MgCu2-type Ni2Sc by PBE => cell volume 330.5 Å³, number of formula units Z 8, volume per atom 13.77 Å³
rhombohedral CdPb2Se4Sn (#166) by PBEsol => cell volume (hexagonal axes, 24 atoms) 630.5 Å³
Ca2Pt2Al (Immm) by PET-OMAD-S (machine-learned potential) => cell volume 207.5 Å³, number of atoms in the cell 10
monoclinic B4Fe3Pt (#6) by PBEsol => cell volume 67.30 Å³, number of atoms in the cell 8